First-principles data

LaIrSn2 [Immm] by r2SCAN -> absorption cross section per unit volume of a small sphere in water from 400 to 700 nm 13 μm²/μm³, absorption cross section per unit volume of a small sphere in water from 700 to 1350 nm 6.9 μm²/μm³
SnCdK<sub>2</sub>O<sub>4</sub> [#82] by r2SCAN -> magnetic moment 0.00 μB per atom